Formula; Space group; Functional; Remark; Result
RbSmTe₂; #166; r2SCAN+rVV10; without LO-TO splitting; highest phonon wavenumber at q = 0 (without LO–TO splitting) 147 1/cm
Ba3CaZr4O12; I4mm; r2SCAN+rVV10; -; net magnetization 0.00 Bohr magnetons per atom